formula  symmetry  functional  Froehlich coupling parameter of the electron polaron  e⁻ polaron binding energy [meV]  polaron mass for electrons [m_e]  Frohlich coupling strength for holes  binding energy E_pol of a hole polaron [meV]  m_pol (holes) [m_e]
rock-salt GaN  Fm-3m  r2SCAN meta-GGA  0.757  64  0.28  1.38  118  0.91